DFT results

We ran r2SCAN meta-GGA on FeIr6Cu (space group P4/mmm) (remark: doubtful) and found that its orbital magnetic moment of the most magnetic element is 0.105 μB.
When L12 PtNi3 (space group Pm-3m) is calculated with DFT (PBEsol), the orbital magnetic moment of the most magnetic element is 0.024 μB.
When L12 Fe3Ge (-2% strain applied along the [001] axis) is calculated with DFT-LDA, the orbital magnetic moment of the most magnetic element is 0.069 μB, the strain energy is 1.156 meV/atom and the uniaxial stress σ (positive in tension) is -1.427 GPa.
When CsCl-type NiMn ((001) biaxial strain, ε = +1%) is calculated with DFT-LDA, the orbital magnetic moment of the most magnetic element is 0.014 μB, the strain energy is 0.059 meV/atom and the direction-averaged in-plane stress σ_ip (positive for tension) is 0.588 GPa.